Computed values

With r2SCAN, against HSE06's band edges, we obtain for interstitial Mg in SrCa3O4 [Pm-3m] a deepest defect energy level (above the VBM or below the CBM, whichever is closer) of 0.18 eV.

Calculations on a N atom occupying an O lattice site in monoclinic rubidium tantalate [C2/m, monoclinic] (site 4i at 0.12 0 0.45, in the growth that favours it most) with r2SCAN with HSE06 band edges (remark: further charges may be stable) yield a defect formation energy at mid-gap of 1.74 eV.

With HSE, we obtain for Zr2NiS4 [C2/m, monoclinic] a calculated band gap of 0.00 eV.

With r2SCAN+rVV10 with HSE06 band edges, we obtain for a Cd vacancy defect in ordered Mg0.2Cd0.8S [I-4, tetragonal] (remark: further charges may be stable) an emission FWHM at 300 K for electron capture in charge state -1 of 0.42 eV.